monolayer LaOI stacked on monolayer BiOBr
functional: r2SCAN+rVV10 with HSE06 band edges
conduction-band offset (LaOI minus BiOBr): 2.38 eV